ZrRuAs (Pnma) was studied in DFT (r2SCAN), where its average imaginary part of the interband relative permittivity (800–2500 nm) equals 22.
hexagonal Ti₅Sn₃Si (P6₃/mcm) was studied in DFT (r2SCAN), where its number of electrons in occupied 3d states per Ti atom equals 3.0, its normalized first moment of the occupied Ti 3d projected density of states about EF equals -1.52 eV, its number of electrons in occupied 5s states per Sn atom equals 1.4, its normalized first moment of the occupied Sn 5s projected density of states about EF equals -7.90 eV, its number of electrons in occupied 5p states per Sn atom equals 3.1 and its normalized first moment of the occupied Sn 5p projected density of states about EF equals -2.91 eV.
ruthenium aluminide (110) on tetragonal zirconia-structured hafnium oxide (101) was studied in r2SCAN+rVV10 with HSE06 band edges, where its n-SBH equals 2.37 eV.
Within DFT (r2SCAN), tetragonal LaNi₂Si₂N (I4/mmm) is found to have a size of the N NMR quadrupolar coupling CQ of 0.137 MHz and a N NQR frequency ν_NQR (highest line) of 0.103 MHz.
Within DFT (r2SCAN), Fe5Ge (P-3m1) is found to have a G of 45.7 GPa, a Young's modulus E of 125 GPa, a Poisson ratio of 0.37, a D_calc of 8.14 g/cm³, a B of 164 GPa and a universal anisotropy index A^U of 15.
Within HSE06 with spin–orbit coupling, InP/In0.75Ga0.25As0.5P0.5 on AlAs0.25Sb0.75(001) is found to have a CBO (second layer − the first layer) of -0.214 eV, a VBO (first layer − the second layer) of -0.214 eV, a theoretical bandgap of the first layer of 1.095 eV and a theoretical bandgap of the second layer of 0.666 eV.
tetragonal YCuOTe (P4/nmm) was studied in DFT (r2SCAN), where its F_vib(50 K) equals 35 meV/atom, its F_vib(100 K) equals 30 meV/atom, its F_vib(200 K) equals 10 meV/atom, its F_vib(298 K) equals -21 meV/atom, its F_vib(600 K) equals -158 meV/atom and its F_vib(1000 K) equals -397 meV/atom.
tetragonal Mg₃TiAg₄ (P4/mmm) was studied in DFT (r2SCAN), where its room-temperature resistivity equals 19.4 μΩ-cm.
Within SevenNet-0 (machine-learned potential), hexagonal W₃V₂C₅ (P6̄m2) is found to have a ΔEf of -0.22 eV atom⁻¹.
orthorhombic Ba₂PtSn₆ (Amm2) was studied in r2SCAN+rVV10, where its ΔEf equals -0.56 eV atom⁻¹.
tetragonal Fe₂Pd₉Sb (P4/mmm) was studied in DFT (r2SCAN), where its mean atoms-in-molecules (AIM) charge on Fe equals 0.85 e, its mean atoms-in-molecules (AIM) charge on Pd equals -0.26 e and its mean atoms-in-molecules (AIM) charge on Sb equals 0.64 e.
The (100) surface plane of tetragonal Dy₂Mo₂O₇ (I4₁/a) (terminated by a half-occupied layer of O over a half-occupied layer of DyMo, a half-occupied layer of O and DyMoO₃, from the bulk band edges) was studied in r2SCAN+U (remark: 4f levels left out), where its surface electron affinity equals 3.38 eV.
Within hybrid DFT (HSE06), trigonal W₃Te₂Se₂S₂ (P3m1) is found to have a theoretical direct band gap of 0.26 eV and a theoretical band gap with SOC of 0.00 eV.
Within r2SCAN+rVV10, tetragonal La₅SbS₄ (I4/mmm) is found to have a normalized first moment of the occupied Sb 5p projected density of states about EF of -2.52 eV, a number of electrons in occupied 3p states per S atom of 4.5 and a normalized first moment of the occupied S 3p projected density of states about EF of -4.54 eV.
Within HSE03+SOC, tetragonal BaMg₂Ge₂ (I4/mmm) (on the lattice of BaMg2Au2) is found to have a theoretical Eg of 0.00 eV.
a-S₆₇Si₃₃ was studied in r2SCAN+rVV10 (remark: a learned potential made the glass), where its mean Born effective charge of sulfur equals -1.15 e and its mean Born effective charge of silicon equals 2.33 e.